Calculations on YCuTe2 in P3m1 (at 300 K) with r2SCAN+rVV10 yield a frequency ω at which the normalized cumulative κL of 100 nm grains reaches 50% of 47 cm⁻¹ and a frequency ω at which the normalized cumulative κL of 100 nm grains reaches 90% of 93 cm⁻¹.

With r2SCAN+U, we obtain for WCrCoO6 in P4_2nm (temperature: 600 K) a frequency ω at which the normalized cumulative κL of 100 nm grains reaches 50% of 104 cm⁻¹ and a frequency ω at which the normalized cumulative κL of 100 nm grains reaches 90% of 295 cm⁻¹.

Calculations on CaIr2P2 in P3221 (at 600 K) with r2SCAN yield a frequency ω at which the normalized cumulative κL of 100 nm grains reaches 50% of 57 cm⁻¹ and a frequency ω at which the normalized cumulative κL of 100 nm grains reaches 90% of 114 cm⁻¹.

With r2SCAN, we obtain for ordered Cd0.75Zn0.25S in P-43m (temperature: 300 K) a frequency ω at which the normalized cumulative κL of 100 nm grains reaches 50% of 50 cm⁻¹ and a frequency ω at which the normalized cumulative κL of 100 nm grains reaches 90% of 105 cm⁻¹.

Calculations on SrMn2P4O14 in P-1 (temperature: 300 K) with r2SCAN+U yield a frequency ω at which the normalized cumulative κL of 100 nm grains reaches 50% of 90 cm⁻¹ and a frequency ω at which the normalized cumulative κL of 100 nm grains reaches 90% of 349 cm⁻¹.

With r2SCAN+U, we obtain for MnCa5O6 in C2/m (temperature: 300 K) a frequency ω at which the normalized cumulative κL of 100 nm grains reaches 50% of 185 cm⁻¹ and a frequency ω at which the normalized cumulative κL of 100 nm grains reaches 90% of 344 cm⁻¹.

With r2SCAN+rVV10, we obtain for VOF3 in Pc (at 300 K) a frequency ω at which the normalized cumulative κL of 100 nm grains reaches 50% of 67 cm⁻¹ and a frequency ω at which the normalized cumulative κL of 100 nm grains reaches 90% of 623 cm⁻¹.

With r2SCAN, we obtain for CuZnW2O8 in P1 (at 300 K) a frequency ω at which the normalized cumulative κL of 100 nm grains reaches 50% of 68 cm⁻¹ and a frequency ω at which the normalized cumulative κL of 100 nm grains reaches 90% of 313 cm⁻¹.

Calculations on Tm2CuS2O14Te2 in P-1 (temperature: 600 K) with r2SCAN yield a frequency ω at which the normalized cumulative κL of 100 nm grains reaches 50% of 50 cm⁻¹ and a frequency ω at which the normalized cumulative κL of 100 nm grains reaches 90% of 465 cm⁻¹.

Calculations on RuZnO4 in P2/c (temperature: 300 K) with r2SCAN yield a frequency ω at which the normalized cumulative κL of 100 nm grains reaches 50% of 93 cm⁻¹ and a frequency ω at which the normalized cumulative κL of 100 nm grains reaches 90% of 276 cm⁻¹.

With r2SCAN+U, we obtain for CaMn(SeO4)2 in I-4m2 (at 300 K) a frequency ω at which the normalized cumulative κL of 100 nm grains reaches 50% of 82 cm⁻¹ and a frequency ω at which the normalized cumulative κL of 100 nm grains reaches 90% of 307 cm⁻¹.

Calculations on MoMgSr2O6 in I4/m (temperature: 300 K) with r2SCAN yield a frequency ω at which the normalized cumulative κL of 100 nm grains reaches 50% of 135 cm⁻¹ and a frequency ω at which the normalized cumulative κL of 100 nm grains reaches 90% of 378 cm⁻¹.

Calculations on ZnPdPt2O6 in Cmmm (at 300 K) with r2SCAN yield a frequency ω at which the normalized cumulative κL of 100 nm grains reaches 50% of 118 cm⁻¹ and a frequency ω at which the normalized cumulative κL of 100 nm grains reaches 90% of 367 cm⁻¹.

Calculations on BiMnSe3 in P21/m (at 300 K) with r2SCAN+rVV10 yield a frequency ω at which the normalized cumulative κL of 100 nm grains reaches 50% of 36 cm⁻¹ and a frequency ω at which the normalized cumulative κL of 100 nm grains reaches 90% of 103 cm⁻¹.

With r2SCAN+rVV10, we obtain for SrInAlTe4 in P4/nbm (at 600 K) a frequency ω at which the normalized cumulative κL of 100 nm grains reaches 50% of 36 cm⁻¹ and a frequency ω at which the normalized cumulative κL of 100 nm grains reaches 90% of 78 cm⁻¹.

With r2SCAN, we obtain for MgAgAs-type PtLuSb (temperature: 300 K) a frequency ω at which the normalized cumulative κL of 100 nm grains reaches 50% of 69 cm⁻¹ and a frequency ω at which the normalized cumulative κL of 100 nm grains reaches 90% of 130 cm⁻¹.

Calculations on Mg4VO5 in I4/m (at 600 K) with r2SCAN+U yield a frequency ω at which the normalized cumulative κL of 100 nm grains reaches 50% of 190 cm⁻¹ and a frequency ω at which the normalized cumulative κL of 100 nm grains reaches 90% of 354 cm⁻¹.

With r2SCAN+rVV10, we obtain for UGdH2I4 in P-6m2 (temperature: 600 K) a frequency ω at which the normalized cumulative κL of 100 nm grains reaches 50% of 49 cm⁻¹ and a frequency ω at which the normalized cumulative κL of 100 nm grains reaches 90% of 89 cm⁻¹.

Calculations on Al2Sr2SiO7 in P2_1 (temperature: 300 K) with r2SCAN yield a frequency ω at which the normalized cumulative κL of 100 nm grains reaches 50% of 69 cm⁻¹ and a frequency ω at which the normalized cumulative κL of 100 nm grains reaches 90% of 351 cm⁻¹.

With r2SCAN, we obtain for Ga2SbP in I-42d (at 300 K) a frequency ω at which the normalized cumulative κL of 100 nm grains reaches 50% of 66 cm⁻¹ and a frequency ω at which the normalized cumulative κL of 100 nm grains reaches 90% of 159 cm⁻¹.

With r2SCAN+rVV10, we obtain for CuK2As in Cmcm (temperature: 300 K) a frequency ω at which the normalized cumulative κL of 100 nm grains reaches 50% of 44 cm⁻¹ and a frequency ω at which the normalized cumulative κL of 100 nm grains reaches 90% of 114 cm⁻¹.

With r2SCAN, we obtain for AlLi3SiO5 in Pna2_1 (temperature: 600 K) a frequency ω at which the normalized cumulative κL of 100 nm grains reaches 50% of 109 cm⁻¹ and a frequency ω at which the normalized cumulative κL of 100 nm grains reaches 90% of 283 cm⁻¹.

With r2SCAN, we obtain for SrSnP2O8 in C2/c (temperature: 600 K) a frequency ω at which the normalized cumulative κL of 100 nm grains reaches 50% of 63 cm⁻¹ and a frequency ω at which the normalized cumulative κL of 100 nm grains reaches 90% of 420 cm⁻¹.

With r2SCAN, we obtain for CuPbP2O7 in P2_1/c (temperature: 300 K) a frequency ω at which the normalized cumulative κL of 100 nm grains reaches 50% of 48 cm⁻¹ and a frequency ω at which the normalized cumulative κL of 100 nm grains reaches 90% of 301 cm⁻¹.